Computed values

1. tetragonal Al2PAs (#122): r2SCAN unit cell volume (16 atoms) 346.0 Å³
2. tetragonal intermetallic TaCo2Ni (#123): r2SCAN cell volume V 47.36 Å³, number of atoms in the cell 4
3. triclinic scandium vanadium oxide Sc2VO4 (#2): r2SCAN volume of the unit cell (Z = 3) 236.5 Å³
4. rhombohedral intermetallic Ir2Cu3 (#166): r2SCAN unit cell volume (hexagonal axes) 192.9 Å³, number of formula units Z 3
5. rhombohedral indium gallium nitride InGa3N4 (#160): r2SCAN unit cell volume (hexagonal axes) 297.3 Å³, number of atoms in the cell 24
6. trigonal gallium aluminum arsenide GaAl2As3 (#156): optB88-vdW unit cell volume (6 atoms) 144.0 Å³
7. orthorhombic intermetallic LaAuZn2 (#63): r2SCAN unit cell volume 328.6 Å³, number of atoms in the cell 16, volume per atom 20.54 Å³
8. trigonal HgGeSe (#156): r2SCAN+rVV10 cell volume (Z = 1) 75.03 Å³